Simulation summary

Cd5S4Cl2 (space group Cm); r²SCAN+rVV10; magnetic moment: 0.00 μB per formula unit
rhombohedral PbInSeBr (space group R3m, rhombohedral); r²SCAN+rVV10; magnetic moment: 0.00 μB per formula unit
triclinic C₄H₂₄Cl₂N₈NiO₈Se₄ (space group P1̄, triclinic); rVV10 (remark: another spin order may be lower); magnetic moment: 2.00 μB per formula unit
trigonal Sc-Ni-In compound ScNi₂In₂ (space group P3̄m1, trigonal); r²SCAN+rVV10; magnetic moment: 0.00 μB per formula unit